{"formula": "Ga₂Mg₂SeS₄", "sg": "P3̄m1", "xc": "fully quasi-harmonic phonons in HSE06+D3 (with r2SCAN's k-mesh correction)", "mean linear thermal expansivity at T = 300 K from fully quasi-harmonic HSE06 phonons [×10⁻⁶ K⁻¹]": 10.0}